First-principles data

Q: What does RPBE give for the (023) surface of TiRh3Al2 in Cmme?
A: The adsorption energy of CO by RPBE is -1.40 eV.